| Formula | Space group | Theory | Result |
|---|---|---|---|
| Ba3MnNb2O9 | P-3m1 | r²SCAN+U | unit cell volume 211.1 Å³; number of atoms in the cell 15; volume per atom 14.07 Å³ |
| SnSiO4 | P63 | r²SCAN | unit cell volume 230.9 Å³; number of formula units Z 2; volume per atom 19.24 Å³ |
| Ge3Sn | Fm-3m | WC | unit cell volume 325.3 Å³; number of formula units Z 4 |
| CdHg3S4 | P3m1 | GGA-PBE | unit cell volume 214.4 Å³; number of atoms in the cell 8 |
| C4H5NO4S | P-1 | rVV10 | unit cell volume 297.7 Å³; number of atoms in the cell 30 |
| Mg2HfV | I4/mmm | r²SCAN | unit cell volume 322.4 Å³; number of formula units Z 4 |
| W2TeSeI2 | Imm2 | r²SCAN | unit cell volume 627.1 Å³; number of atoms in the cell 24 |
| NiCuSn2 | P3m1 | GGA-PBEsol | unit cell volume 209.1 Å³; number of atoms in the cell 12 |